Ni4ScB (space group P6/mmm)
functional: r2SCAN, from the optical spectrum
plasma energy of the free electrons: 3.86 eV

CaTl2 (space group P63/mmc), wavelength: 633, thickness: 10
functional: r2SCAN, for the best-conducting or the mean polarisation
energy of the lowest plasmon for the best-conducting or the mean polarisation: 10.23 eV